DFT results

With r2SCAN meta-GGA, we obtain for a (100)-oriented surface of YNi₄Sb₂ in P4₂/mnm (t_film = 11.1 Å) (remark: doubtful: the cells may differ in a second way, such as a distortion that only some of them made, so their differences needn't come from the stated change) a density of electronic states g(E) within roughly 0.2 eV on either side of the Fermi level of 0.851 states/eV per atom.